Q: What does r²SCAN+rVV10 give for NaDy2TaO6 [R3]?
A: The bulk modulus is 142 GPa.

Task: estimate the DFT (r2SCAN) result for Ca2Au2Pb [P4/mbm].
Answer: bulk modulus 55 GPa

Q: What does r²SCAN+rVV10 give for Y4SiSbTe2 [P2/m]?
A: The bulk modulus is 66 GPa.

Task: estimate the DFT (r2SCAN) result for La2Ru3B5 [C2].
Answer: bulk modulus 158 GPa

Q: What does DFT-PBEsol give for Pt4Zn3Al [I4/mmm]?
A: The bulk modulus is 204 GPa.

Task: estimate the r²SCAN+rVV10 result for InSeS [P2_1/c].
Answer: bulk modulus 36 GPa

Q: What does DFT (r2SCAN) give for Y4Pt2Ag [R-3m]?
A: The bulk modulus is 86 GPa.

Q: What does hybrid DFT (HSE06) give for Ni2AuGa [P4/mmm]?
A: The bulk modulus is 177 GPa.

Task: estimate the DFT (r2SCAN) result for Hf2Co2Ir2ZnIn [P-4m2].
Answer: bulk modulus 183 GPa

Task: estimate the r²SCAN+rVV10 result for Ge3TeSe2 [P3m1].
Answer: bulk modulus 40 GPa

Q: What does r²SCAN+rVV10 give for Rb2HgSe2 [C2/m]?
A: The bulk modulus is 11 GPa.

Task: estimate the DFT (r2SCAN) result for Er2Pd2In [P4/mbm].
Answer: bulk modulus 98 GPa

Task: estimate the DFT (r2SCAN) result for LiTlS [P4/nmm].
Answer: bulk modulus 22 GPa

Task: estimate the PET-OMat-S (machine-learned potential) result for NaCdSb [P4/nmm].
Answer: bulk modulus 25 GPa

Q: What does DFT (r2SCAN) give for CrAlP [I4mm]?
A: The bulk modulus is 168 GPa.

Task: estimate the LC-ωPBE result for Li2Pb2S3 [C2/m].
Answer: bulk modulus 30 GPa

Task: estimate the DFT (r2SCAN) result for AuScSnS3 [Cmcm].
Answer: bulk modulus 55 GPa

Task: estimate the DFT (r2SCAN) result for Ba2Fe4CP3 [Amm2].
Answer: bulk modulus 68 GPa

Task: estimate the optB88-vdW, Reuss's bound, as under hydrostatic pressure result for CsTi3Bi5 [P6/mmm].
Answer: bulk modulus 23 GPa

Q: What does r²SCAN+U+rVV10 give for Cs3MnCl5 [I4/mcm]?
A: The bulk modulus is 16 GPa.

Q: What does DFT (r2SCAN) give for Sm6Co2Ga [Immm]?
A: The bulk modulus is 49 GPa.

Task: estimate the r²SCAN+rVV10 result for Ta32GaSe7 [P4mm].
Answer: bulk modulus 107 GPa

Task: estimate the r²SCAN+rVV10 result for alpha-V2O5.
Answer: bulk modulus 79 GPa
In experiments on V2O5 (Pmmn), the bulk modulus is 50 GPa.

Task: estimate the DFT-PBEsol result for Y2In2S [R-3m].
Answer: bulk modulus 61 GPa